Crystal & Symmetry & Method & Volume of the unit cell (hexagonal axes, Z = 3) [Å³] \\
\hline
SnB$_{2}$TiO$_{6}$ & R-3 & MACE-MPA-0 (machine-learned potential) & 343.2 \\